{"compound": "orthorhombic Al₃BP₃As", "space_group": "Pmm2, orthorhombic", "system": "(001) biaxial strain, ε = -0.75%", "method": "DFT-PBEsol", "lowest ω_opt(Γ) (< 0 if imaginary) [1/cm]": 82.79}
{"compound": "rhombohedral Fe₆NiIr₃", "space_group": "R3m, rhombohedral", "method": "DFT-r2SCAN", "magnetic moment [μB/atom]": 2.22}
{"compound": "monoclinic LiLaIn₂Br₆", "space_group": "P2₁/c, monoclinic", "method": "r2SCAN+rVV10", "cell volume per atom [Å³/atom]": 31.7}
{"compound": "RbBSe3", "space_group": "P21/c", "system": "Cl on Se's site, site 4e at 0.04 0.69 0.86", "method": "r2SCAN+rVV10 with HSE06 band edges", "ZPL energy for electron capture by the 0 charge state [eV]": 1.15, "relaxation energy for electron capture in charge state 0 [eV]": 0.71, "mean phonon energy ħω for electron capture at q = 0 [meV]": 27, "lower bound on the Huang–Rhys factor S for electron capture in charge state 0": 26.5, "classical barrier for electron capture by multiphonon emission at a center of charge 0 [eV]": 0.07}